First-principles data

Q: What does r2SCAN meta-GGA give for Cu5Ga [Cmmm, orthorhombic] (+2% biaxial strain parallel to (001))?
A: The a-axis lattice constant is 3.732 Å, the b-axis lattice constant is 10.90 Å, the lattice parameter c is 3.557 Å, the crystallographic density D_x is 8.896 g/cm^3, the mean NN distance is 2.530 Å and the shortest Cu–neighbor distance in the first coordination shell is 2.519 Å.